DFT results

* La2CrGa6 (Fm-3m): PBEsol (remark: not the ground state; doubtful) density of states within about 0.2 eV of the Fermi energy 0.524 states/eV per atom
* CrRh₃ (No. 59): TM density of states within about 0.2 eV of the Fermi energy 1.070 states/eV per atom
* CrTiF5 (Immm): TM (remark: doubtful: the run may have ended in a false, metastable or unconverged electronic or spin state) density of states within about 0.2 eV of the Fermi energy 0.846 states/eV per atom, spin polarization near EF 21.92 %, largest local magnetic moment (spin contribution) 3.797 Bohr magnetons
* WMoSiGe₃ (No. 8), under uniaxial strain of +1% in the [100] direction, other dimensions fixed: r2SCAN density of states within about 0.2 eV of the Fermi energy 0.153 states/eV per atom, strain-induced change in total energy 1.925 meV per atom, stress along the uniaxial loading direction (positive for tension) 4.079 GPa
* MoRu3Al2 (P4/mmm), on the lattice of MoRu3Si2: PBEsol density of states within about 0.2 eV of the Fermi energy 0.668 states/eV per atom
* HfFe₅ (No. 216): PBEsol+SOC density of states within about 0.2 eV of the Fermi energy 0.754 states/eV per atom, largest local magnetic moment (spin contribution) 2.850 Bohr magnetons, largest single-atom μ_orb (magnitude) 0.063 Bohr magnetons
* ZrNbNiP (No. 11), (010) slab, thickness t = 5.3 Å: HISS density of states within about 0.2 eV of the Fermi energy 0.534 states/eV per atom
* NiCuO6 (R-3), on the lattice of NiCuF6: PBEsol density of states within about 0.2 eV of the Fermi energy 1.260 states/eV per atom
* NbNiAs (P-62m): PBEsol density of states within about 0.2 eV of the Fermi energy 0.643 states/eV per atom, Hill shear modulus 75.31 GPa, isotropic Young's modulus in the Voigt–Reuss–Hill (VRH) scheme 201.4 GPa, C11 305.3 GPa, C12 129.2 GPa, C13 182.3 GPa
* HfZrNi₄B₄ (No. 65): r2SCAN+SOC density of states within about 0.2 eV of the Fermi energy 0.512 states/eV per atom
* Ta₅W (No. 123): WC density of states within about 0.2 eV of the Fermi energy 1.114 states/eV per atom
* Sc₂TiS₄ (No. 65), lattice parameters set to Sc₂HfS₄ values: HSE12s density of states within about 0.2 eV of the Fermi energy 0.238 states/eV per atom, spin polarization near EF 6.85 %, largest local magnetic moment (spin contribution) 0.902 Bohr magnetons
* Rh₇Ga (No. 225), +2.4% uniaxial strain parallel to [001]: r2SCAN density of states within about 0.2 eV of the Fermi energy 1.030 states/eV per atom, strain-induced change in total energy 6.326 meV per atom, stress along the uniaxial loading direction (positive for tension) 6.074 GPa
* TiRu3B (Pm-3m): PBEsol density of states within about 0.2 eV of the Fermi energy 0.593 states/eV per atom, Hill shear modulus 159.8 GPa, isotropic Young's modulus in the Voigt–Reuss–Hill (VRH) scheme 398.8 GPa, C11 543.0 GPa, C12 124.1 GPa, C44 133.2 GPa
* Y₂Rh₂Zn (No. 71), (100) slab, thickness t = 10.2 Å: optB88-vdW (remark: doubtful) density of states within about 0.2 eV of the Fermi energy 0.530 states/eV per atom
* Ca₃NiAl₃Si₂ (No. 189): BLYP (remark: doubtful) density of states within about 0.2 eV of the Fermi energy 0.459 states/eV per atom
* UCuPO (P4/nmm), (100) surface, 5.6 Å film: LDA+U density of states within about 0.2 eV of the Fermi energy 0.186 states/eV per atom, spin polarization near EF -10.78 %, largest local magnetic moment (spin contribution) 1.747 Bohr magnetons
* BaZnInGa2 (Imm2): rMS-RPBEl density of states within about 0.2 eV of the Fermi energy 0.394 states/eV per atom
* Hf₃TiCN₃ (No. 107): TPSS density of states within about 0.2 eV of the Fermi energy 0.296 states/eV per atom
* HfCu₆Ga (No. 123): LAK density of states within about 0.2 eV of the Fermi energy 0.467 states/eV per atom
* YHf2Zr3N6 (C2/m), (100) surface, 6.9 Å film: PBEsol density of states within about 0.2 eV of the Fermi energy 0.266 states/eV per atom
* AgSn (Pm-3m): PBEsol density of states within about 0.2 eV of the Fermi energy 0.356 states/eV per atom, average Fermi velocity 12.12 10⁵ m/s
* Ta7W (R-3m): LDA density of states within about 0.2 eV of the Fermi energy 1.167 states/eV per atom
* HfIr₅Al₄ (No. 123), +0.75% uniaxial strain parallel to [001]: PBEsol density of states within about 0.2 eV of the Fermi energy 0.220 states/eV per atom, strain-induced change in total energy 0.582 meV per atom, stress along the uniaxial loading direction (positive for tension) 1.944 GPa
* HfPtCu₂ (No. 123): OFR2 density of states within about 0.2 eV of the Fermi energy 0.908 states/eV per atom
* Ca3IrAl3Si2 (P-62m), (10-10) surface, 11.8 Å film: r2SCAN density of states within about 0.2 eV of the Fermi energy 0.569 states/eV per atom
* 2H-VTe₂: r2SCAN+rVV10+SOC density of states within about 0.2 eV of the Fermi energy 0.308 states/eV per atom, largest local magnetic moment (spin contribution) 1.300 Bohr magnetons, largest single-atom μ_orb (magnitude) 0.008 Bohr magnetons
* LuCo₂Ge₂ (No. 139): HSE06 density of states within about 0.2 eV of the Fermi energy 0.224 states/eV per atom
* IrRh₂Pt (No. 166), (112̄0) slab, thickness t = 8.1 Å: HSE12s density of states within about 0.2 eV of the Fermi energy 1.023 states/eV per atom
* Hf₄ZrRh (No. 123), (110) slab, thickness t = 9.1 Å: r2SCAN density of states within about 0.2 eV of the Fermi energy 0.986 states/eV per atom
* Bi2Te3-type In₂Te₃ (No. 166), -1.2% uniaxial strain parallel to [0001]: r2SCAN density of states within about 0.2 eV of the Fermi energy 0.223 states/eV per atom
* NbCrN (No. 129), (101) slab, thickness t = 11.1 Å: PBEsol density of states within about 0.2 eV of the Fermi energy 0.590 states/eV per atom